Simulation summary

According to PET-OMAD-S (machine-learned potential), ThCr2Si2-type Co2ScSi2 has a K_0 of 162 GPa.
According to HSEsol, SnGe2Cl4 (space group P-3m1) has a V/N of 30.5 Å³ per atom.
According to PBE, Ti4Ir3Al (space group No. 229) has a magnetization M of 0.00 μB/atom.
At the HSE06 level, Ag2CuNbSe4 (space group No. 82) shows a theoretical E_gap of 1.07 eV.